At the HSE06 level, InGa₄P₄Sb in Cm shows a computed band gap of 1.47 eV.

At the r2SCAN level, dicalcium plumbide (Ca₂Pb) in Pnma shows a root mean square displacement (RMSD) of Ca along the crystallographic a axis at 298 K of 0.139 Å, a r.m.s. amplitude of vibration of calcium parallel to the b axis at 298 K of 0.129 Å, a √⟨u_c²⟩ of Ca at 298 K of 0.123 Å, a root mean square displacement (RMSD) of Pb along the crystallographic a axis at 298 K of 0.134 Å, a r.m.s. amplitude of vibration of lead parallel to the b axis at 298 K of 0.110 Å and a √⟨u_c²⟩ of Pb at 298 K of 0.111 Å.

At the r2SCAN+rVV10 level, In₂GeSe₂ in P2₁/m shows a computed minimum vertical gap between the valence and conduction bands of 1.63 eV.

According to r2SCAN, silver indium tungstate (AgInW₂O₈) in C2/c has an average QTAIM atomic volume of Ag of 16.9 Å^3, an average QTAIM atomic volume of In of 11.5 Å^3, an average QTAIM atomic volume of W of 9.1 Å^3 and an average QTAIM atomic volume of O of 12.9 Å^3.

According to r2SCAN, Ag4Al3 in C2/m has an Ag 4d electron count per atom (filled states) of 9.8, a centre of gravity of the occupied Ag 4d states with respect to the Fermi energy of -5.59 eV, an Al 3p electron count per atom (filled states) of 2.4 and a centre of gravity of the occupied Al 3p states with respect to the Fermi energy of -4.04 eV.

According to LDA, LiZn₂GaAl in F222 has a V/N of 16.5 Å³/atom.

At the HSE06 level, SnS2 in P-31c shows a computed minimum vertical gap between the valence and conduction bands of 2.38 eV. As measured, SnS2 (CdI2 type, P-3m1) has a smallest direct gap of 2.88 eV (single crystal, forbidden direct transitions, optical absorption).

According to r2SCAN with spin–orbit coupling, Ni₃Ir in Pmm2 has a total spin magnetisation (μ₀M_spin) of 0.70 T.

At the r2SCAN level, ScTi₂Cu₆ in R3̄m shows a DOS at E_F of 0.67 per eV per atom.

According to r2SCAN, Ni2PtCu in Cmmm has a ⟨ε_2^inter⟩ (800–2500 nm) of 43.

According to HSE06 with r2SCAN's spin-orbit shift, a vertical WSi₂N₄/bismuth selenide heterostructure of monolayers has a computed E_g(WSi₂N₄) of 2.73 eV.

According to HSE06, an Al–Ta defect pair (AlHf–TaHf) in polar orthorhombic hafnia in Pca2₁ (remark: some electrons of Al_Hf–Ta_Hf(-8) may be the host's own; Al_Hf–Ta_Hf(-8) may not be converged) has a metastable (-7/-8) transition level above the valence band of 5.85 eV and a metastable (-7/-8) transition level below the conduction band of 0.24 eV.

At the PET-OMat-S+D3(BJ) (machine-learned potential) level, skippenite (Bi₂Se₂Te) in R3̄m ([11̄00]–[112̄0] shear strain: +3.6%) shows an E_strained − E_unstrained of 2.593 meV/atom and a shear stress σ_s of 0.794 GPa.

According to r2SCAN, Ag₅Zn in P4/mmm has an incompressibility of 105 GPa.

According to r2SCAN+rVV10, SrSb2F12 in P-1 has a computed minimum vertical gap between the valence and conduction bands of 5.73 eV and a computed band gap including spin-orbit coupling of 5.74 eV.

At the r2SCAN level, amorphous Ni65Ti35 (remark: a learned potential made the glass; some cells are partly ordered; this method failed its lab check) shows a total thermal conductivity at room temperature of 4.81 W/(m·K), an electronic thermal conductivity at room temperature of 3.91 W/(m·K) and a vibrational thermal conductivity κ_vib (300 K) of 0.90 W/(m·K).